DFT results

- Ta2RhSi2 [C2/m]: r2SCAN meta-GGA states at Fermi level with spin-orbit coupling 0.31 per eV per atom, cohesive energy with spin-orbit coupling 6.59 eV/atom
- Hg2InBr [Cmcm]: r2SCAN+rVV10 states at Fermi level with spin-orbit coupling 0.11 per eV per atom
- K3Pa3PuSe8 [R-3m]: r2SCAN+rVV10 states at Fermi level with spin-orbit coupling 0.67 per eV per atom
- Rh9Ir2Pd [P4/mmm]: r2SCAN meta-GGA states at Fermi level with spin-orbit coupling 1.16 per eV per atom
- Mg2Rh3Sb [P-3m1]: r2SCAN meta-GGA states at Fermi level with spin-orbit coupling 0.35 per eV per atom
- AlCrTe4 [P2/m]: r2SCAN+rVV10 states at Fermi level with spin-orbit coupling 0.60 per eV per atom
- Hf2Zr2Pd [C2/m]: r2SCAN meta-GGA states at Fermi level with spin-orbit coupling 0.90 per eV per atom
- Ta4W3Mo [Pmmm]: r2SCAN meta-GGA states at Fermi level with spin-orbit coupling 0.78 per eV per atom
- Hf6ZnC4 [Cmcm]: r2SCAN meta-GGA states at Fermi level with spin-orbit coupling 0.29 per eV per atom, cohesive energy with spin-orbit coupling 7.07 eV/atom
- CuZnSb2 [P-3m1]: r2SCAN meta-GGA states at Fermi level with spin-orbit coupling 0.45 per eV per atom
- Sr2Rh4Ga3Sn [P-4m2]: r2SCAN meta-GGA states at Fermi level with spin-orbit coupling 0.50 per eV per atom
- Y3Ir7Si4 [C2/m]: r2SCAN meta-GGA states at Fermi level with spin-orbit coupling 0.31 per eV per atom, cohesive energy with spin-orbit coupling 6.41 eV/atom
- TaMnNi2 [P4/mmm]: r2SCAN meta-GGA states at Fermi level with spin-orbit coupling 0.41 per eV per atom, cohesive energy with spin-orbit coupling 5.16 eV/atom
- ScMgZrIr [F-43m]: r2SCAN meta-GGA states at Fermi level with spin-orbit coupling 0.18 per eV per atom, cohesive energy with spin-orbit coupling 4.96 eV/atom
- SrPd2Sb2 [P21/m]: r2SCAN meta-GGA states at Fermi level with spin-orbit coupling 0.41 per eV per atom
- Ru2TaSn [I4/mmm]: r2SCAN meta-GGA states at Fermi level with spin-orbit coupling 0.37 per eV per atom
- BaLaAu2Sn2 [P-3m1]: r2SCAN meta-GGA states at Fermi level with spin-orbit coupling 0.42 per eV per atom
- CePaO4 [I41/amd]: r2SCAN meta-GGA states at Fermi level with spin-orbit coupling 0.39 per eV per atom
- SrScSn [P4/nmm]: r2SCAN meta-GGA states at Fermi level with spin-orbit coupling 0.15 per eV per atom
- La2Th [I4/mmm]: r2SCAN meta-GGA states at Fermi level with spin-orbit coupling 1.00 per eV per atom
- Y4Sb3As [Cmmm]: r2SCAN+rVV10 states at Fermi level with spin-orbit coupling 0.11 per eV per atom
- Pu5Ru3 [I4/mcm]: r2SCAN meta-GGA states at Fermi level with spin-orbit coupling 1.64 per eV per atom
- Pd15AlSn4 [P4/mmm]: r2SCAN meta-GGA states at Fermi level with spin-orbit coupling 0.49 per eV per atom
- cuprous hexafluoroantimonate (CuSbF6) [Fm-3m]: r2SCAN meta-GGA states at Fermi level with spin-orbit coupling 0.20 per eV per atom